DFT results

formula, space group, case, functional, result
CaB5O7F3, Cmc21, holes, r²SCAN + spin-orbit coupling, Seebeck coefficient S at room temperature and doping concentration 1e+18 cm⁻³ 676 μV/K; Seebeck coefficient S at room temperature and doping concentration 1e+19 cm⁻³ 478 μV/K; Seebeck coefficient S at room temperature and doping concentration 1e+20 cm⁻³ 285 μV/K; Seebeck coefficient S at room temperature and doping concentration 1e+21 cm⁻³ 122 μV/K
cubic cadmium selenide (110)/B3 beryllium telluride (100) heterostructure, -, -, r²SCAN+rVV10 with HSE06 band edges, valence band offset ΔE_v (positive if lower in the substrate) -0.922 eV; conduction band offset ΔE_c (positive if lower in the substrate) -1.92 eV
zirconium monoarsenide, "R3m, no. 160", -, r2SCAN, interband ε_2 averaged over 800–2500 nm 37
Li2CaPaSe4, I-4m2, -, r2SCAN, energy above the convex hull 21 meV per atom; atomisation energy per atom 4.45 eV/atom; density ρ 5.12 g/cm³; formation energy per atom including spin-orbit coupling -1.728 eV/atom
B4HfMn, "Pbam, no. 55", -, r2SCAN, magnetic moment 0.00 μB per atom
orthorhombic manganese orthovanadate, -, (110) face, r²SCAN+U, surface energy σ 0.81 J/m^2
La2N4W, "Fddd, no. 70", mobile electrons, HSE06 + spin-orbit coupling, Seebeck coefficient S at T = 900 K and doping concentration 1e+18 cm⁻³ -532 μV/K; Seebeck coefficient S at T = 900 K and doping concentration 1e+19 cm⁻³ -336 μV/K; Seebeck coefficient S at T = 900 K and doping concentration 1e+20 cm⁻³ -155 μV/K
NS3Sc8Se4, "R-3m, no. 166", -, r2SCAN, zz component of the N electric-field-gradient tensor in its principal axis system -0.03 ×10²¹ V/m²; zz component of the S electric-field-gradient tensor in its principal axis system 1.64 ×10²¹ V/m²; electric field gradient asymmetry η at the sulfur nucleus 0.76; absolute value of eQV_zz/h at the sulfur nucleus 2.75 MHz; highest S NQR frequency 1.50 MHz